Computed values

Ba₁₀N₅AtBr₄ (#166)
functional: r2SCAN+rVV10
barium 5p occupation number per atom: 6.0
barium 5p band centre (filled states only, valence band top at zero): -12.66 eV
nitrogen 2p occupation number per atom: 4.8
nitrogen 2p band centre (filled states only, valence band top at zero): -0.51 eV
astatine 6p occupation number per atom: 5.6
astatine 6p band centre (filled states only, valence band top at zero): -2.88 eV